Calculations on Ba2CrH6 (Fm-3m) with DFT-r2SCAN yield a field gradient Vzz (Ba) of 0.00 ×10²¹ V/m², a field gradient Vzz (Cr) of 0.00 ×10²¹ V/m², a field gradient Vzz (H) of 0.45 ×10²¹ V/m², a field gradient's asymmetry (H) of 0.00, a quadrupole coupling size (H) of 0.031 MHz and a highest NQR line (H) of 0.023 MHz.